Calculated properties

crystal & symmetry & method & remark & n & birefringence magnitude & observed \\
\hline
Ca2MgSi2O7 & P-421m & revPBE & of the electrons alone, at long wavelengths & 1.69 & 0.0138 & refractive index = 1.65 (akermanite, at 589 nm, single value), size of the birefringence = 0.007 (akermanite, at 589 nm) \\
NiTaVO$_{6}$ & C2/m & HSE06, on the structure from r2SCAN, of the electrons alone, at long wavelengths & - & 2.300 & 0.226 & - \\
VW$_{2}$Se$_{2}$S$_{2}$ & P-1 & HSE06, on the structure from r2SCAN+rVV10, of the electrons alone, at long wavelengths & - & 3.708 & 0.823 & - \\
Ag$_{3}$Ir$_{5}$S$_{9}$ & R-3 & HSE06, of the electrons alone, at long wavelengths & - & 3.244 & 0.213 & - \\